- Al4Te2SeS (space group P3m1, no. 156): PBE+D3(BJ) unit cell volume 212.8 Å³, number of formula units Z 1, volume per atom 26.60 Å³
- 4H-carborundum (space group P63mc, no. 186): r2SCAN unit cell volume (8 atoms) 82.65 Å³, volume per atom 10.33 Å³
- CsMgScTeSe2 (space group Cmcm, no. 63): r2SCAN+rVV10 unit cell volume 761.3 Å³, number of formula units Z 4, volume per atom 31.72 Å³
- niobium tin carbide MAX phase: r2SCAN unit cell volume (8 atoms) 127.4 Å³